formula  symmetry  method  result
Na2Ge3P3  #12  r²SCAN  vibrational entropy (50 K) 27.2 J/(mol K); vibrational entropy (100 K) 82.4 J/(mol K); vibrational entropy (200 K) 178.4 J/(mol K); vibrational entropy (298 K) 248.0 J/(mol K); vibrational entropy (600 K) 380.0 J/(mol K); vibrational entropy (1000 K) 480.8 J/(mol K)
Pd12Pt3In  #123  r²SCAN  energy above hull 12 meV/atom; cohesive energy 4.43 eV/atom; states at Fermi level 1.37 per eV per atom; unenhanced Sommerfeld coefficient 51.5 mJ/(mol K²); density 13.48 g/cm³; formation energy with spin-orbit coupling -0.142 eV/atom